Computed values

When a film of cubic BeSe(110) on tetragonal BaTiO<sub>3</sub>(100) is calculated with r2SCAN+rVV10 with HSE06 band edges, the valence offset (film less substrate) is 1.56 eV and the conduction offset (film less substrate) is 1.61 eV.

We ran r2SCAN+rVV10 with HSE06 band edges on a film of cubic NaCl(100) on tetragonal CuAlTe<sub>2</sub>(001) and found that its valence offset (film less substrate) is -1.71 eV and its conduction offset (film less substrate) is 2.87 eV.